Formula & Symmetry & Method & Result \\
\hline
hexagonal SrPdTe & P6$_3$/mmc & PBE & volume of the conventional unit cell (6 atoms) 162.5 Å³ \\
MgLuNi2P2 & P-3m1 & HSEsol & volume of the unit cell (Z = 1) 88.74 Å³; volume per atom 14.79 Å³ \\
rhombohedral Li$_3$CuF$_6$ & R3 & HSE06 & volume of the conventional unit cell (hexagonal axes, 30 atoms) 290.7 Å³ \\
Sc2Co5CuB2 & P4/mbm, No. 127 & r2SCAN & cell volume (Z = 2) 220.4 Å³ \\